Simulation summary

Within r²SCAN, rhombohedral AgAl2Y [R-3m] is found to have a bulk modulus of 91 GPa.
Within rVV10, trigonal ordered GeSSe0.5Te0.5 [P3m1] is found to have a lowest optical phonon at the zone centre (negative if imaginary) of 22.41 cm⁻¹.
CuAu2 [I4/mmm] was studied in r²SCAN, where its nearest neighbours (Cu–Au) equals 2.68 Å.
tetragonal InO8P2Y [I-4m2] was studied in r²SCAN, where its volume equals 11.5 Å³ per atom.
tetragonal B2NP [P-4m2] (+1.5% equibiaxial strain in (110)) was studied in GW (G0W0@r2SCAN), where its calculated smallest direct gap equals 2.393 eV.
Within HSE06+D3, monoclinic F6NO2P [C2/m] (under 3 GPa pressure) is found to have a lowest optical phonon at the zone centre (negative if imaginary) of 54.48 cm⁻¹.
Within r2SCAN with spin–orbit coupling, trigonal rubidium hexafluorozirconate [P-3m1] is found to have a valence spin splitting of 0.00 meV, a valence spin splitting coefficient α of 0.00 eV Å, a conduction split off energy of 0.090 eV, a conduction spin splitting of 0.00 meV and a conduction spin splitting coefficient α of 0.00 eV Å.
orthorhombic Ba2CaO6Pd3 [Fmmm] was studied in r2SCAN with spin–orbit coupling, where its undoped Seebeck coefficient (a, 900 K) equals -106 μV/K, its undoped Seebeck coefficient (b, 900 K) equals -734 μV/K and its undoped Seebeck coefficient (c, 900 K) equals 302 μV/K.
Within r2SCAN+rVV10, tetragonal Ga2I3Na [I4/mmm] is found to have an electrons per atom (filled shells, Ga 4s) of 1.9, a band centre from the valence band top (filled shells, Ga 4s) of -3.98 eV, an electrons per atom (filled shells, Ga 4p) of 1.1, an electrons per atom (filled shells, I 5p) of 5.3 and a band centre from the valence band top (filled shells, I 5p) of -2.70 eV.
the tetragonal BaRh2Zn2 (100) surface [I4/mmm] (9.0-Å-thick slab) was studied in HSE06, where its work function equals 3.50 eV.
Within r2SCAN+rVV10, orthorhombic BaS6Te3 [Cmc2_1] is found to have a density of 4.35 g/cm³.
Within MACE-MPA-0 (machine-learned potential), rhombohedral As2BeCsK2Rb [R3m] is found to have a volume of 38.8 Å³ per atom.